Simulation summary

r2SCAN with spin–orbit coupling gives intermetallic FeNi6Pt2 in C2/m, no. 12 an orbital magnetic moment of platinum with spins along [1 0 0.27] of 0.083 Bohr magnetons and an orbital magnetic moment of platinum with spins along [0.08 0 1] of 0.060 Bohr magnetons.
r2SCAN with spin–orbit coupling gives CrCoGaC in P-3m1 an orbital magnetic moment of cobalt with spins along [0.50 1 0.10] of 0.004 Bohr magnetons.
r2SCAN with spin–orbit coupling gives CrOCl in Pmmn a Cr orbital moment for magnetization along the b axis of -0.022 Bohr magnetons.
r2SCAN with spin–orbit coupling predicts that Y3FeC3 in Cmcm has a Fe orbital moment for magnetization along the b axis of 0.027 Bohr magnetons.
r2SCAN with spin–orbit coupling gives Hg2InF8 in C2/m an orbital magnetic moment of mercury with spins along [−0.45 0 1] of 0.027 Bohr magnetons and an orbital magnetic moment of mercury with spins along [0.59 0 1] of 0.074 Bohr magnetons.
r2SCAN with spin–orbit coupling gives intermetallic Fe2Pd6Ag in C2/m, no. 12 an Ag orbital moment for magnetization along the b axis of 0.002 Bohr magnetons.
r2SCAN with spin–orbit coupling gives intermetallic WCoIr2 in Amm2, no. 38 a μ_orb of Co (spins ∥ c) of 0.062 Bohr magnetons.
r2SCAN with spin–orbit coupling gives the sodium cobalt gallium oxide Na3CoGa3O8 in R-3m, no. 166 a μ_orb of Co (spins ∥ c) of 0.013 Bohr magnetons and an orbital moment μL of Co for spins parallel to the a axis of 0.052 Bohr magnetons.
r2SCAN with spin–orbit coupling predicts that Al2Ir2Mn2TaZr in P-4m2, no. 115 has an orbital moment μL of Ir for spins parallel to the a axis of -0.008 Bohr magnetons.
r2SCAN with spin–orbit coupling predicts that the zirconium manganese germanide Zr4Mn7Ge6 in Im-3m, no. 229 has an orbital moment μL of Zr for spins parallel to the a axis of -0.004 Bohr magnetons.
r2SCAN with spin–orbit coupling predicts that the magnesium manganese nitride Mg2MnN3 in Cmc21, no. 36 has a μ_orb of Mn (spins ∥ c) of -0.013 Bohr magnetons and an orbital magnetic moment of manganese with spins along [0.03 1 0] of -0.016 Bohr magnetons.
r2SCAN with spin–orbit coupling gives FeRu4Al5 in P4/mmm a μ_orb of Fe (spins ∥ c) of 0.034 Bohr magnetons.
r2SCAN with spin–orbit coupling gives the iron cobalt gold nitride FeCo2AuN in P4/mmm, no. 123 an orbital moment μL of N for spins parallel to the a axis of 0.003 Bohr magnetons.
r2SCAN with spin–orbit coupling predicts that the iron manganese germanide Fe2MnGe in F-43m, no. 216 has an orbital moment μL of Mn for spins parallel to the a axis of 0.013 Bohr magnetons.
r2SCAN with spin–orbit coupling gives intermetallic Hf2FeCo in P4/mmm, no. 123 a μ_orb of Co (spins ∥ c) of 0.058 Bohr magnetons, a Fe orbital moment for magnetization along [110] of 0.020 Bohr magnetons and a Co orbital moment for magnetization along [110] of 0.060 Bohr magnetons.
r2SCAN with spin–orbit coupling predicts that intermetallic NbCo2Rh in P4/mmm, no. 123 has a μ_orb of Co (spins ∥ c) of 0.056 Bohr magnetons, an orbital moment μL of Nb for spins parallel to the a axis of -0.008 Bohr magnetons and an orbital moment μL of Co for spins parallel to the a axis of 0.052 Bohr magnetons.